Computed values

According to PBE, Co₂NiAs₂Cl₂ (space group Cm) has a volume of the unit cell (Z = 4) of 472.8 Å³.
At the PET-OMat-S+D3(BJ) (machine-learned potential) level, MoSSe (space group Imm2) shows a unit cell volume of 445.8 Å³ and a number of atoms in the cell of 24.
According to SevenNet-0 (machine-learned potential), MoTa₂ (space group Fmmm) has a unit cell volume of 209.3 Å³ and a number of atoms in the cell of 12.
According to rigid-ion Morse (force field), ZrSi₂O₆ (space group P3̄1m) has a unit cell volume of 87.48 Å³ and a number of formula units Z of 1.
According to rev-vdW-DF2, NiAsSe₃ (space group C2/m) has a volume of the conventional unit cell (20 atoms) of 418.3 Å³ and a volume per atom of 20.92 Å³.
At the N12 level, Cd2Rh2Ge (space group C2/m) shows a conventional cell volume (Z = 2) of 173.5 Å³ and a volume per atom of 17.35 Å³.
At the PBEsol level, Mg₃NBi (space group Pm3̄m) shows a conventional cell volume (5 atoms) of 84.62 Å³.
At the PBEsol+D3 level, Ca₄O₃F₂ (space group C2/m) shows a cell volume V of 266.4 Å³, a number of formula units Z of 2 and a volume per atom of 14.80 Å³.
According to r2SCAN+D3(BJ), Sr₂TeCl₂ (space group R3̄m) has a cell volume (hexagonal axes) of 503.3 Å³ and a number of formula units Z of 3.
According to PBE+D3(BJ), BiSbSeTe₂ (space group P2₁/m) has a cell volume V (10 atoms) of 306.1 Å³ and a volume per atom of 30.61 Å³.
According to WC, rock-salt TiC (space group Fm-3m) has a volume of the conventional unit cell of 79.60 Å³ and a number of formula units Z of 4.
At the PBE+U level, V₄SrO₁₀ (space group P1̄) shows a unit-cell volume (30 atoms) of 405.9 Å³.
At the PBE level, Ba3Ru4As4 (space group I-43m) shows a unit cell volume (22 atoms) of 488.0 Å³.
According to r2SCAN, Ni₃Y₄Si₄ (space group P6̄m2) has a conventional cell volume (Z = 1) of 209.8 Å³.
According to r2SCAN, Al₃GaInO₈ (space group Cm) has a unit cell volume (Z = 2) of 268.2 Å³ and a volume per atom of 10.32 Å³.
At the PBE+D3(BJ) level, VSn₃S₈ (space group Pmm2) shows a cell volume V (Z = 1) of 245.5 Å³ and a volume per atom of 20.46 Å³.
According to r2SCAN+SOC, Sc3LaAl8 (space group P3m1) has a conventional cell volume of 230.3 Å³ and a number of atoms in the cell of 12.
According to rev-vdW-DF2, silicon carbide (SiC) (space group R3m) has a volume of the unit cell (hexagonal axes, Z = 6) of 180.8 Å³.
According to PET-OMAD-S (machine-learned potential), ZrLi₈O₆ (space group R3̄) has a volume of the conventional unit cell (hexagonal axes) of 396.6 Å³ and a number of atoms in the cell of 45.
At the MACE-MPA-0 (machine-learned potential) level, Pt3PdBi8 (space group R-3) shows a volume of the unit cell (hexagonal axes) of 956.8 Å³, a number of atoms in the cell of 36 and a volume per atom of 26.58 Å³.
At the r2SCAN level, silver metavanadate (AgVO₃) (space group Pmc2₁) shows a unit cell volume of 128.2 Å³ and a number of formula units Z of 2.
According to r2SCAN+rVV10, NH₄MgBr₃ (space group P6₃) has a cell volume (Z = 2) of 309.1 Å³.
At the HSE06 level, K4SeS (space group P4/mmm) shows a volume of the conventional unit cell of 216.3 Å³ and a number of atoms in the cell of 6.
According to RPBE, LaMn2Si2 (space group I4/mmm) has a volume of the unit cell of 176.0 Å³, a number of formula units Z of 2 and a volume per atom of 17.60 Å³.
At the r2SCAN level, GaZr₂C (space group R3̄m) shows a cell volume (hexagonal axes, Z = 3) of 202.3 Å³.
According to r2SCAN+SOC, Ga₄PN₂Sb (space group P4̄m2) has a unit-cell volume (8 atoms) of 137.0 Å³.
According to EAM (force field), aluminum (Al) (space group P6/mmm) has a unit cell volume of 53.59 Å³ and a number of atoms in the cell of 3.
According to PET-OMAD-S (machine-learned potential), InLaSe₂ (space group R3m) has a unit cell volume (hexagonal axes) of 363.4 Å³ and a number of atoms in the cell of 12.
According to r2SCAN, ZnNi₂Mn (space group Fm3̄m) has a conventional cell volume (Z = 4) of 190.2 Å³ and a volume per atom of 11.89 Å³.
At the HSE06+D3(BJ) level, Pt3SSe5 (space group P31m) (remark: doubtful: it relaxed to a cell whose proportions differ from the given one's by over 8%) shows a unit cell volume (Z = 1) of 168.4 Å³.
According to r2SCAN+rVV10, Cu₄Sc₃Si₄ (space group Immm) has a unit cell volume (22 atoms) of 325.6 Å³.
According to r2SCAN, GaSrCaSi (space group Amm2) has a volume of the conventional unit cell of 218.4 Å³ and a number of formula units Z of 2.